Calculated properties

crystal & space group & method & absorption cross section per unit volume of a small sphere in water from 400 to 700 nm [μm²/μm³] & absorption cross section per unit volume of a small sphere in water from 700 to 1350 nm [μm²/μm³] \\
\hline
Fe2NbGa & No. 123 & r2SCAN meta-GGA & 11 & 3.0 \\
BiInS2 & No. 166 & r2SCAN+rVV10 & 19 & 16 \\